With HSE06, we obtain for ordered Sr0.75Ca0.25Se2 in P2 an average distance from Sr to its 8 nearest neighbors of 3.191 Å and an average distance from Ca to its 8 nearest neighbors of 3.107 Å.